SiGe in R3m
functional: PBEsol
conventional cell volume (hexagonal axes, 42 atoms): 891.9 Å³

ordered CaZr0.5Ti0.5O3 in P4/mmm, #123
functional: AM05+U
conventional cell volume (10 atoms): 127.9 Å³

SnTiH6 in Fm-3m, #225
functional: rSCAN
cell volume (Z = 4): 414.2 Å³

ZrHg2Sb in I-4m2
functional: PBEsol
conventional cell volume: 173.7 Å³
number of atoms in the cell: 8

yttrium orthovanadate in I4_1/amd, #141
functional: PET-OMat-S+D3(BJ) (machine-learned potential)
unit cell volume (Z = 4): 324.0 Å³

Na2SrOsO6 in Fm-3m, #225
functional: MACE-MPA-0 (machine-learned potential)
unit-cell volume (40 atoms): 634.1 Å³
volume per atom: 15.85 Å³

GeSi7 in P-4m2
functional: PBEsol
unit cell volume: 162.9 Å³
number of formula units Z: 1

Ca2CuFeO3Se in P4/nmm, #129
functional: PBEsol
conventional cell volume (Z = 2): 218.4 Å³
volume per atom: 13.65 Å³

BaMg2Ga2N4 in P4/m, #83
functional: HSE06
unit cell volume (18 atoms): 239.2 Å³

zinc-blende GaAs in F-43m
functional: CHGNet 0.3.0 (machine-learned potential)
conventional cell volume: 189.9 Å³
number of formula units Z: 4

MoSCl in P21/m
functional: r2SCAN+rVV10
conventional cell volume (Z = 2): 121.9 Å³

YbTaH7 in P21/m
functional: r2SCAN
unit-cell volume (Z = 2): 161.8 Å³

NiPdPb2O8 in Imm2, #44
functional: r2SCAN
volume of the unit cell: 284.2 Å³
number of atoms in the cell: 24

InNb2O6 in P42/mnm
functional: r2SCAN
conventional cell volume: 218.2 Å³
number of atoms in the cell: 18
volume per atom: 12.12 Å³

NiPd2Zn3 in P4/mmm
functional: PBEsol
cell volume V (6 atoms): 77.82 Å³

Sc3ZrTi2Co6 in Cmmm, #65
functional: r2SCAN
remark: doubtful
unit cell volume (Z = 2): 359.3 Å³

Ga5AlAs6 in C222, #21
functional: PBEsol
cell volume V (24 atoms): 544.6 Å³
volume per atom: 22.69 Å³

tetragonal yttrium oxyfluoride
functional: PBEsol
unit-cell volume: 78.74 Å³
number of formula units Z: 2
volume per atom: 13.12 Å³

Fr4ZnP2 in R-3m, #166
functional: optB86b-vdW
unit cell volume (hexagonal axes): 911.6 Å³
number of formula units Z: 3

YInO2S in P4mm, #99
functional: vdW-DF3-opt2
volume of the unit cell: 88.48 Å³
number of atoms in the cell: 5

2H-aluminum phosphide
functional: GFN1-xTB (tight binding)
volume of the conventional unit cell: 86.02 Å³
number of atoms in the cell: 4

LaAlGe in I41md
functional: r2SCAN+rVV10
volume of the conventional unit cell (Z = 4): 280.2 Å³

silicon carbide in P6_3mc, #186
functional: r2SCAN
cell volume (Z = 16): 330.4 Å³

Ga4AlAs4N in P1, #1
functional: PET-OMat-S+D3(BJ) (machine-learned potential)
volume of the unit cell (10 atoms): 198.5 Å³

TiHf2NbO8 in Pmmm, #47
functional: PET-OMat-S (machine-learned potential)
unit cell volume: 145.6 Å³
number of formula units Z: 1

LaNi9In2 in P4/mbm, #127
functional: PBEsol
cell volume (24 atoms): 323.3 Å³

ordered NaAlSe0.5S1.5 in Fmm2, #42
functional: r2SCAN
unit-cell volume: 665.9 Å³
number of atoms in the cell: 32

Zn19Hf11Zr8TaN40 in Cm, #8
functional: r2SCAN
volume of the unit cell (Z = 2): 1934 Å³

KTl2PdBr5 in P4/mmm
functional: r2SCAN+rVV10
cell volume: 296.2 Å³
number of formula units Z: 1
volume per atom: 32.91 Å³

Pb2Si3C3Sn2 in R3m, #160
functional: LDA
unit cell volume (hexagonal axes): 529.7 Å³
number of atoms in the cell: 30

CoNi3Fe2 in P3m1, #156
functional: PBEsol
conventional cell volume: 63.96 Å³
number of formula units Z: 1
volume per atom: 10.66 Å³

lithium hafnate in Immm, #71
functional: r2SCAN
volume of the unit cell: 118.0 Å³
number of atoms in the cell: 12